Computed values

According to r²SCAN, pure-silica zeolite A (silicon(IV) oxide) has a unit cell volume of 1689 Å³ and a number of atoms in the cell of 72.
At the r²SCAN level, Re2B3 (space group R-3m) shows a unit cell volume (hexagonal axes, Z = 3) of 144.6 Å³.
At the r²SCAN level, Li8MgNi (space group R-3m) shows a conventional cell volume (hexagonal axes) of 4068 Å³, a number of formula units Z of 21 and a volume per atom of 19.37 Å³.
At the r²SCAN+rVV10 level, K2CuAuI4 (space group Fmm2, #42) shows a cell volume (Z = 4) of 1182 Å³ and a volume per atom of 36.93 Å³.
At the r²SCAN+rVV10 level, Sr3TeS2 (space group P-3m1, #164) shows a volume of the conventional unit cell of 181.4 Å³, a number of formula units Z of 1 and a volume per atom of 30.24 Å³.
At the mBEEF level, Ta2WSi2 (space group P4/mbm) shows a volume of the unit cell of 147.7 Å³, a number of atoms in the cell of 10 and a volume per atom of 14.77 Å³.
At the r²SCAN+D3(BJ) level, AlSe (aluminium monoselenide) (space group C2/m, #12) (remark: doubtful) shows a unit cell volume of 209.6 Å³ and a number of formula units Z of 4.
At the GGA-PBE level, Cr6RuCoN2 (space group P4/mmm, #123) shows a volume of the unit cell (10 atoms) of 108.1 Å³.
At the r²SCAN level, CuSc2NpO8 (space group C2/m, #12) shows a unit cell volume of 293.3 Å³ and a number of atoms in the cell of 24.
According to LDA, SnGe3Se3Te (space group Pm) has a unit cell volume (8 atoms) of 191.4 Å³.
At the r²SCAN level, BaCuFeSe3 (space group C2/m, #12) shows a volume of the unit cell of 600.0 Å³ and a number of atoms in the cell of 24.
According to GGA-PBEsol, FePtCu (space group Imm2) has a unit-cell volume of 76.63 Å³ and a number of atoms in the cell of 6.
At the r²SCAN level, PtGe2 (platinum digermanide) (space group I4/mmm, #139) shows a unit cell volume of 102.8 Å³, a number of atoms in the cell of 6 and a volume per atom of 17.13 Å³.
At the r²SCAN level, Cu4Ge (space group I4/m, #87) shows a unit cell volume (10 atoms) of 121.6 Å³ and a volume per atom of 12.16 Å³.
At the r²SCAN level, Sc2NiAg (space group Fm-3m) shows a unit cell volume of 284.5 Å³ and a number of formula units Z of 4.
At the r²SCAN level, Nb6RuZn (space group Pm-3, #200) shows a volume of the conventional unit cell (8 atoms) of 135.9 Å³.